Computed values

r²SCAN+rVV10 predicts that K6Li3Al3Sb2As4 [C2/c, monoclinic] has a volume of the conventional unit cell of 1887 Å³ and a number of formula units Z of 4. r2SCAN gives Co2PtNi [Pmmm, orthorhombic] a unit cell volume of 48.28 Å³ and a number of formula units Z of 1. HSE06 predicts that TlPbGeO3F [P-6m2, hexagonal] has a volume of the conventional unit cell of 142.1 Å³, a number of formula units Z of 1 and a volume per atom of 20.31 Å³. GFN1-xTB (tight binding) gives Ga2PAs [Pmn21, orthorhombic] a unit cell volume (8 atoms) of 185.5 Å³. HSE06 gives CuMn14S14At [I-4, tetragonal] a unit cell volume of 1357 Å³, a number of formula units Z of 2 and a volume per atom of 22.61 Å³. HSE06 predicts that V4ReMo3 [Fmmm, orthorhombic] has a unit-cell volume (Z = 4) of 449.7 Å³. rev-vdW-DF2 predicts that calcium magnesium silicide (CaMgSi) [P4/nmm, tetragonal] has a volume of the conventional unit cell (Z = 2) of 138.0 Å³ and a volume per atom of 23.00 Å³. PET-OMat-S (machine-learned potential) predicts that AuAlS2 [C2/c] has a cell volume (Z = 4) of 310.8 Å³. r2SCAN predicts that PbGe3S2Te2 [R-3m] has a unit cell volume (hexagonal axes) of 594.7 Å³ and a number of atoms in the cell of 24. r2SCAN predicts that Zr4Ga3Si4 [Cmcm] has a conventional cell volume (44 atoms) of 765.6 Å³ and a volume per atom of 17.40 Å³. r²SCAN+D3(BJ) predicts that BAl3P2As2 [P3m1, trigonal] has a volume of the conventional unit cell of 154.2 Å³ and a number of formula units Z of 1. PBE predicts that RuCo4Cu [C2/m] has a conventional cell volume of 138.9 Å³ and a number of formula units Z of 2. MACE-MPA-0 (machine-learned potential) predicts that Cu7AgIn [Imm2, orthorhombic] has a cell volume V (18 atoms) of 248.1 Å³. HSEsol gives Cs2HgPdBr6 [I4/mmm] a unit cell volume (Z = 2) of 678.8 Å³. HSE06 gives Ca2TiSiSe2O12 [C2, monoclinic] a conventional cell volume of 413.3 Å³ and a number of atoms in the cell of 36. r2SCAN gives Sr2GeO2Te2 [C2/m] a conventional cell volume (14 atoms) of 326.5 Å³. CHGNet 0.3.0 (machine-learned potential) gives CrMoO6 [P4/mmm] a unit cell volume of 106.6 Å³ and a number of atoms in the cell of 8. PBEsol predicts that Li2YbGdF8 [I-4, tetragonal] has a cell volume (Z = 2) of 282.5 Å³ and a volume per atom of 11.77 Å³. PBE predicts that MgY2Te4 [P-6m2, hexagonal] has a cell volume of 285.5 Å³, a number of atoms in the cell of 7 and a volume per atom of 40.79 Å³. PET-MAD-S 1.6 (machine-learned potential) gives Pb2Hg3S5 [I-4m2] a unit-cell volume of 590.8 Å³ and a number of atoms in the cell of 20. r2SCAN predicts that BaInSn [P3m1, trigonal] has a unit cell volume (3 atoms) of 106.8 Å³. HSE06 gives Lu2IrNi3 [R-3m, rhombohedral] a cell volume V (hexagonal axes) of 274.4 Å³ and a number of atoms in the cell of 18. PET-OMat-S+D3(BJ) (machine-learned potential) gives Al5AsSb4 [I-4, tetragonal] a unit-cell volume of 554.2 Å³ and a number of formula units Z of 2. SevenNet-0 (machine-learned potential) predicts that PuZn2 [Fd-3m] has a unit cell volume (24 atoms) of 459.9 Å³. LDA predicts that PbGe5 [P3m1, trigonal] has a conventional cell volume (Z = 1) of 145.6 Å³. r2SCAN predicts that Al3GaSe4 [I-42m, tetragonal] has a volume of the unit cell (16 atoms) of 380.5 Å³ and a volume per atom of 23.78 Å³. r²SCAN+rVV10 predicts that AsTe5 [Cmmm] has a volume of the conventional unit cell (12 atoms) of 361.6 Å³. r2SCAN gives MgSe2 [C2/m] (remark: doubtful: it relaxed to a cell whose proportions differ from the given one's by over 8%) a volume of the unit cell (Z = 2) of 148.2 Å³. optB86b-vdW predicts that Sc2SnSb [R-3m, rhombohedral] has a unit cell volume (hexagonal axes) of 299.0 Å³ and a number of atoms in the cell of 12. r2SCAN gives Ra5Al5Pb [P-6m2, hexagonal] a cell volume of 400.3 Å³ and a number of atoms in the cell of 11. r2SCAN gives MgBeC4 [Cmmm] a unit cell volume (12 atoms) of 136.0 Å³. r2SCAN gives La4Ti26N39 [C2/m, monoclinic] a volume of the conventional unit cell of 1706 Å³ and a number of formula units Z of 2.